Q: What does r²SCAN+rVV10 give for monoclinic SbNSe [P2$_{1}$/c, monoclinic]?
A: The electron mass within layers is 0.51 m_e, the electron density of states mass is 1.6 m_e, the effective density of conduction states at 300 K is 4.9e+19 per cm³, the distance to the next conduction band is 0.13 eV, the hole mass is 0.54 m_e and the hole mass within layers is 0.36 m_e.

Task: estimate the r²SCAN+rVV10 result for C2H5BrN6PbS [P21/c].
Answer: electron mass within layers 2.5 m_e, electron density of states mass 4.1 m_e, effective density of conduction states at 300 K 2.1e+20 per cm³, distance to the next conduction band 0.00 eV, hole mass 5.7 m_e and hole mass within layers 4.3 m_e

Q: What does r²SCAN+rVV10 give for Pb2(AsF6)(HF2)F2 [P-1]?
A: The electron mass within layers is 1.9 m_e, the electron density of states mass is 3.8 m_e, the effective density of conduction states at 300 K is 1.8e+20 per cm³, the distance to the next conduction band is 1.36 eV, the hole mass is 3.2 m_e and the hole mass within layers is 2.8 m_e.

Q: What does r²SCAN+rVV10 give for monoclinic PtTe$_{2}$F [C2/m, monoclinic]?
A: The electron mass within layers is 0.20 m_e, the electron density of states mass is 1.1 m_e, the effective density of conduction states at 300 K is 3e+19 per cm³, the distance to the next conduction band is 0.92 eV, the hole mass is 0.48 m_e and the hole mass within layers is 0.50 m_e.

Task: estimate the r²SCAN+rVV10 result for monoclinic digallium pentatelluride [C2/m, monoclinic].
Answer: electron mass within layers 0.58 m_e, electron density of states mass 0.93 m_e, effective density of conduction states at 300 K 2.3e+19 per cm³, distance to the next conduction band 0.78 eV, hole mass 0.36 m_e and hole mass within layers 0.31 m_e

Q: What does r²SCAN+rVV10 give for triclinic C$_{14}$H$_{9}$Cu$_{2}$N$_{5}$S$_{2}$ [P$\bar{1}$, triclinic]?
A: The electron mass within layers is 9.9 m_e, the electron density of states mass is 10 m_e, the effective density of conduction states at 300 K is 8e+20 per cm³, the distance to the next conduction band is 0.01 eV, the hole mass is 2.9 m_e and the hole mass within layers is 1.9 m_e.

Task: estimate the r²SCAN+rVV10 result for triclinic C$_{22}$H$_{24}$O$_{16}$Pr$_{2}$ [P$\bar{1}$, triclinic].
Answer: electron mass within layers 8.5 m_e, electron density of states mass 8.6 m_e, effective density of conduction states at 300 K 6.3e+20 per cm³, distance to the next conduction band 0.15 eV, hole mass 7.9 m_e and hole mass within layers 5.4 m_e

Q: What does r²SCAN+rVV10 give for orthorhombic dysprosium(III) chloride [Cmcm, orthorhombic]?
A: The electron mass within layers is 1.1 m_e, the electron density of states mass is 1.2 m_e, the effective density of conduction states at 300 K is 3.1e+19 per cm³, the distance to the next conduction band is 0.25 eV, the hole mass is 1.3 m_e and the hole mass within layers is 0.95 m_e.

Task: estimate the r²SCAN+rVV10 result for orthorhombic molybdenum difluoride dioxide [Pmc2$_{1}$, orthorhombic].
Answer: electron mass within layers 0.89 m_e, electron density of states mass 4.6 m_e, effective density of conduction states at 300 K 2.5e+20 per cm³, distance to the next conduction band 0.47 eV, hole mass 1.9 m_e and hole mass within layers 1.3 m_e

Q: What does r²SCAN+rVV10 give for triclinic Au(SeO$_{3}$)Cl [P$\bar{1}$, triclinic]?
A: The electron mass within layers is 0.99 m_e, the electron density of states mass is 1.9 m_e, the effective density of conduction states at 300 K is 6.8e+19 per cm³, the distance to the next conduction band is 0.50 eV, the hole mass is 4.4 m_e and the hole mass within layers is 11 m_e.

Q: What does r²SCAN+rVV10 give for ScPSe3S [P-1]?
A: The electron mass within layers is 0.76 m_e, the electron density of states mass is 1.6 m_e, the effective density of conduction states at 300 K is 4.9e+19 per cm³, the distance to the next conduction band is 0.52 eV, the hole mass is 1.3 m_e and the hole mass within layers is 1.2 m_e.

Q: What does r²SCAN+rVV10 give for KLiPbSe2 [C2/m]?
A: The electron mass within layers is 0.25 m_e, the electron density of states mass is 0.34 m_e, the effective density of conduction states at 300 K is 4.9e+18 per cm³, the distance to the next conduction band is 1.05 eV, the hole mass is 2.0 m_e and the hole mass within layers is 2.4 m_e.

Q: What does r²SCAN+U+rVV10 give for C4H12Co2N2O8P2 [P-1]?
A: The electron mass within layers is 19 m_e, the electron density of states mass is 9.4 m_e, the effective density of conduction states at 300 K is 7.2e+20 per cm³, the distance to the next conduction band of its spin is 0.08 eV, the hole mass is 21 m_e and the hole mass within layers is 14 m_e.

Q: What does r²SCAN+U+rVV10 give for monoclinic Bi$_{2}$NiF$_{8}$ [C2/m, monoclinic]?
A: The electron mass within layers is 19 m_e, the electron density of states mass is 15 m_e, the effective density of conduction states at 300 K is 1.4e+21 per cm³, the distance to the next conduction band of its spin is 0.04 eV, the hole mass is 6.6 m_e and the hole mass within layers is 4.8 m_e.

Q: What does r²SCAN+rVV10 give for monoclinic ordered RhSBr$_{0.5}$Cl$_{0.5}$ [Cm, monoclinic]?
A: The electron mass within layers is 0.41 m_e, the electron density of states mass is 0.71 m_e, the effective density of conduction states at 300 K is 1.5e+19 per cm³, the distance to the next conduction band is 0.68 eV, the hole mass is 1.7 m_e and the hole mass within layers is 1.8 m_e.

Q: What does r²SCAN+rVV10 give for RbPuI4 [C2/m]?
A: The electron mass within layers is 5.0 m_e, the electron density of states mass is 7.5 m_e, the effective density of conduction states at 300 K is 5.1e+20 per cm³, the distance to the next conduction band of its spin is 0.20 eV, the distance to the conduction bottom of the other spin is 1.72 eV and the hole mass is 21 m_e.

Task: estimate the r²SCAN+rVV10 result for monoclinic ordered NbTe$_{0.5}$S$_{1.5}$ [Pm, monoclinic].
Answer: electron mass within layers 2.0 m_e, electron density of states mass 6.6 m_e, effective density of conduction states at 300 K 4.3e+20 per cm³, distance to the next conduction band of its spin 0.00 eV, hole mass 4.2 m_e and hole mass within layers 3.0 m_e

Q: What does r²SCAN+rVV10 give for monoclinic Li$_{2}$C$_{5}$O$_{5}$·2H$_{2}$O [C2/c, monoclinic]?
A: The electron mass within layers is 6.2 m_e, the electron density of states mass is 7.4 m_e, the effective density of conduction states at 300 K is 5.1e+20 per cm³, the distance to the next conduction band is 0.13 eV, the hole mass is 3.5 m_e and the hole mass within layers is 2.4 m_e.

Q: What does r²SCAN+U+rVV10 give for orthorhombic dichromium pentoxide [Cmcm, orthorhombic]?
A: The electron mass within layers is 8.1 m_e, the electron density of states mass is 16 m_e, the effective density of conduction states at 300 K is 1.7e+21 per cm³, the distance to the next conduction band of its spin is 0.03 eV, the hole mass is 10 m_e and the hole mass within layers is 7.2 m_e.